First-principles data

crystal & symmetry & functional & spin magnetisation [T] \\
\hline
MnCrS4 & P2/m & r²SCAN+SOC & 0.57 \\